Simulation summary

crystal & theory & base-10 logarithm of the SRH lifetime τ_SRH [s] \\
\hline
10 nm film of Al7Ga14In15N36 doped with barium & HSE06 multiphonon and radiative capture coefficients in Shockley-Read-Hall statistics & -8.25 \\
lithium–oxygen pair in a film of Ga20In16N36 that is 20 nm thick & HSE06 multiphonon and radiative capture coefficients in Shockley-Read-Hall statistics & -8.16 \\
Hg in 400 nm of Ga17In19N36, doped to 1e18 cm⁻³ & HSE06 multiphonon and radiative capture in SRH statistics & -8.50 \\
5 nm film of Ga19In17N36 doped with strontium & HSE06 multiphonon and radiative capture coefficients in Shockley-Read-Hall statistics & -8.47 \\